Computed values

compound; symmetry; functional; result; measured
OsTlO₃; R3̄, No. 148; r2SCAN+rVV10; "rigidity modulus 24 GPa; Young's modulus (Y) 61 GPa"; -
Na₆CrO₈; Pmn2₁, No. 31; DFT-r2SCAN; "rigidity modulus 24 GPa; Young's modulus (Y) 62 GPa"; -
Fe₄NaAs₁₂; Im3̄, No. 204; DFT-r2SCAN; "rigidity modulus 79 GPa; Young's modulus (Y) 189 GPa"; -
BaIn4; P-1; DFT-r2SCAN; "rigidity modulus 17.5 GPa; Young's modulus (Y) 45.5 GPa; ν 0.30; ρ_calc 6.62 g/cc; inverse volume compressibility 35.9 GPa"; -
Mn₂NbB₄; Immm, No. 71; DFT-r2SCAN; "rigidity modulus 212 GPa; Young's modulus (Y) 497 GPa"; -
Al₉Ir₂; P2₁/c, No. 14; DFT-r2SCAN; "rigidity modulus 82 GPa; Young's modulus (Y) 201 GPa"; -
Zr2Pt2GaSb; I-42d; DFT-r2SCAN; "rigidity modulus 65.0 GPa; Young's modulus (Y) 170 GPa; ν 0.31; ρ_calc 10.2 g/cc; inverse volume compressibility 146 GPa; universal anisotropy index A^U 0.14"; -
BaTe2; I4/mcm; DFT-r2SCAN; "rigidity modulus 17 GPa; Young's modulus (Y) 43 GPa"; -
Zn₆PdSr₂; P3̄m1, No. 164; DFT-r2SCAN; "rigidity modulus 20.0 GPa; Young's modulus (Y) 53.4 GPa; ν 0.33; ρ_calc 6.27 g/cc; inverse volume compressibility 52.3 GPa; universal anisotropy index A^U 2.6"; -
C₂₀H₂₀Cu₅N₆O₁₄; P1̄, No. 2; r2SCAN+rVV10; "rigidity modulus 11.2 GPa; Young's modulus (Y) 28.8 GPa; ν 0.28; ρ_calc 2.38 g/cc; inverse volume compressibility 19.0 GPa; universal anisotropy index A^U 4.4"; -
Li2Ca8O9; R-3m; DFT-r2SCAN; "rigidity modulus 80 GPa; Young's modulus (Y) 195 GPa"; -
Ga₂Fe₇Y₃; R3̄m, No. 166; DFT-r2SCAN; "rigidity modulus 66.1 GPa; Young's modulus (Y) 162 GPa; ν 0.23; ρ_calc 6.80 g/cc; inverse volume compressibility 98.1 GPa; universal anisotropy index A^U 0.06"; -
DyO₂H₂Cl; P2₁/m, No. 11; r2SCAN+rVV10; "rigidity modulus 28.1 GPa; Young's modulus (Y) 72.3 GPa; ν 0.29; ρ_calc 5.58 g/cc; inverse volume compressibility 43.4 GPa; universal anisotropy index A^U 7.9"; -
Al₂IrY; Cmcm, No. 63; DFT-r2SCAN; "rigidity modulus 49.2 GPa; Young's modulus (Y) 127 GPa; ν 0.29; ρ_calc 7.30 g/cc; inverse volume compressibility 98.5 GPa; universal anisotropy index A^U 0.85"; -
Ag3GeF6; Pnnm; DFT-r2SCAN; "rigidity modulus 11.2 GPa; Young's modulus (Y) 31.7 GPa; ν 0.41; ρ_calc 6.18 g/cc; inverse volume compressibility 57.9 GPa; universal anisotropy index A^U 3.7"; -
Fe₂NbTi₃; P4/mmm, No. 123; DFT-r2SCAN; "rigidity modulus 67.1 GPa; Young's modulus (Y) 169 GPa; ν 0.26; ρ_calc 6.62 g/cc; inverse volume compressibility 118 GPa; universal anisotropy index A^U 0.26"; -
PdPt2Au9; P4/mmm; DFT-r2SCAN; "rigidity modulus 21.5 GPa; Young's modulus (Y) 61.8 GPa; ν 0.44; ρ_calc 18.6 g/cc; inverse volume compressibility 171 GPa; universal anisotropy index A^U 0.81"; -
Sc₅BiTe₄; Immm, No. 71; r2SCAN+rVV10; "rigidity modulus 35.2 GPa; Young's modulus (Y) 90.1 GPa; ν 0.28; ρ_calc 6.16 g/cc; inverse volume compressibility 68.9 GPa; universal anisotropy index A^U 2.3"; -
BaSm2ZnO5; Pnma; DFT-r2SCAN; "rigidity modulus 59.4 GPa; Young's modulus (Y) 155 GPa; ν 0.30; ρ_calc 7.38 g/cc; inverse volume compressibility 132 GPa; universal anisotropy index A^U 0.79"; -
Sc5Ir4Au; P4/mmm; DFT-r2SCAN; "rigidity modulus 72.9 GPa; Young's modulus (Y) 190 GPa; ν 0.30; ρ_calc 11.5 g/cc; inverse volume compressibility 161 GPa; universal anisotropy index A^U 0.05"; -
Cu₆Pt₂Pd₃; R3̄m, No. 166; DFT-r2SCAN; "rigidity modulus 70.1 GPa; Young's modulus (Y) 187 GPa; ν 0.33; ρ_calc 12.4 g/cc; inverse volume compressibility 189 GPa; universal anisotropy index A^U 0.97"; -
Sr₂Sb₃; P2₁/c, No. 14; r2SCAN+rVV10; "rigidity modulus 21.9 GPa; Young's modulus (Y) 54.6 GPa; ν 0.25; ρ_calc 5.42 g/cc; inverse volume compressibility 36.0 GPa; universal anisotropy index A^U 0.11"; -
AlNi₉Cr₂; P4/mmm, No. 123; DFT-r2SCAN; "rigidity modulus 102 GPa; Young's modulus (Y) 260 GPa; ν 0.28; ρ_calc 8.32 g/cc; inverse volume compressibility 193 GPa; universal anisotropy index A^U 1.1"; -
perovskite SnMnO₃; Pnma, No. 62; r2SCAN+U; "rigidity modulus 83.5 GPa; Young's modulus (Y) 217 GPa; ν 0.30; ρ_calc 6.41 g/cc; inverse volume compressibility 181 GPa; universal anisotropy index A^U 0.05"; bulk modulus = 196 GPa (perovskite, high-pressure phase, extrapolated to zero pressure, diamond-anvil powder XRD)
ScSb₃Te₆; R3̄m, No. 166; r2SCAN+rVV10; "rigidity modulus 19.0 GPa; Young's modulus (Y) 47.0 GPa; ν 0.24; ρ_calc 6.03 g/cc; inverse volume compressibility 27.8 GPa; universal anisotropy index A^U 1.4"; -
Co₂Fe₃VP₆O₂₄; P1, No. 1; r2SCAN+U; "rigidity modulus 52.9 GPa; Young's modulus (Y) 141 GPa; ν 0.34; ρ_calc 3.50 g/cc; inverse volume compressibility 142 GPa; universal anisotropy index A^U 0.43"; -
RuSbP; Pmn21; DFT-r2SCAN; "rigidity modulus 109 GPa; Young's modulus (Y) 265 GPa; ν 0.21; ρ_calc 7.84 g/cc; inverse volume compressibility 153 GPa; universal anisotropy index A^U 0.46"; -
Fe₅B₆; Cmmm, No. 65; DFT-r2SCAN; "rigidity modulus 163 GPa; Young's modulus (Y) 399 GPa"; -
Zn₄AuPt₅; P4/mmm, No. 123; DFT-r2SCAN; "rigidity modulus 59.3 GPa; Young's modulus (Y) 162 GPa; ν 0.36; ρ_calc 16.3 g/cc; inverse volume compressibility 198 GPa; universal anisotropy index A^U 1.0"; -
C4H6O6; P21; r2SCAN+rVV10; "rigidity modulus 14.6 GPa; Young's modulus (Y) 36.6 GPa; ν 0.25; ρ_calc 1.88 g/cc; inverse volume compressibility 19.4 GPa; universal anisotropy index A^U 2.4"; -
FeIr2; Cm; DFT-r2SCAN; "rigidity modulus 145 GPa; Young's modulus (Y) 373 GPa; ν 0.29; ρ_calc 17.9 g/cc; inverse volume compressibility 289 GPa; universal anisotropy index A^U 0.30"; -
PdRu₂Y₃; P4/mmm, No. 123; DFT-r2SCAN; "rigidity modulus 46.8 GPa; Young's modulus (Y) 123 GPa; ν 0.32; ρ_calc 7.92 g/cc; inverse volume compressibility 111 GPa; universal anisotropy index A^U 0.36"; -